PET-OMat-S (machine-learned potential) predicts that LaCu3Al2 in P6/mmm has a unit-cell volume (6 atoms) of 102.2 Å³.

PET-OMAD-S (machine-learned potential) gives Al2Cu4Nb5Rh4Ti in Fmm2, no. 42 a unit cell volume (64 atoms) of 942.7 Å³.